Computed values

Crystal  Space group  Method  Result
TaPtCu  P-6m2  r2SCAN  volume of the conventional unit cell 44.31 Å³; number of formula units Z 1; volume per atom 14.77 Å³
Ge3 Si1  R3m  GFN1-xTB (tight binding)  volume of the conventional unit cell (hexagonal axes) 569.3 Å³; number of formula units Z 6
Mo1 O6 Te1  P2_1/m  PBEsol  volume of the conventional unit cell 218.8 Å³; number of atoms in the cell 16
Se1 Sn1 Te4 Zn4  R3m  PET-OMAD-S (machine-learned potential)  volume of the conventional unit cell (hexagonal axes, 30 atoms) 741.7 Å³
Ge1 Ir8 La4 Si7  I-42m  PBEsol  volume of the conventional unit cell 696.7 Å³; number of formula units Z 2; volume per atom 17.42 Å³
P4 Si3  P6_3/m  PBE  volume of the conventional unit cell 304.8 Å³; number of atoms in the cell 14; volume per atom 21.77 Å³
Ti2S  P63/mmc  BEEF-vdW  volume of the conventional unit cell (6 atoms) 96.80 Å³
Ag1 Au3 Mg4  Im-3m  PBEsol  volume of the conventional unit cell 276.9 Å³; number of atoms in the cell 16